Calculated properties

1. (100)-oriented Pd8In2As surface (P4/mmm, tetragonal): DFT-r2SCAN surface energy 1.42 J/m²
2. (11-20)-oriented KPF6 surface (R-3, rhombohedral), 3.7 Å film: GAM (remark: doubtful: it includes the strain energy of another functional's geometry) surface energy 0.09 J/m²
3. epsilon-Ag3Sn (Pmmn), (021) surface: DFT-r2SCAN surface energy 0.70 J/m²
4. Rb4HfTe4 (I-42m), (110) surface, 5.2 Å film: DFT-PBEsol surface energy 0.20 J/m²
5. (011)-oriented Mn5As3 surface (Imm2, orthorhombic): DFT-r2SCAN surface energy 0.77 J/m²
6. (010)-oriented Cd2HgTe3 surface (Cc, monoclinic), 20.7 Å film: Stillinger-Weber (force field) surface energy 0.50 J/m²
7. (100)-oriented defect chalcopyrite ZnIn2Se4 surface: DFT-r2SCAN surface energy 0.48 J/m²
8. (110)-oriented FeCo3Ga2 surface (P4/mmm, tetragonal), 8.0 Å film: DFT-r2SCAN (remark: doubtful: it includes the strain energy of another functional's geometry) surface energy 1.95 J/m²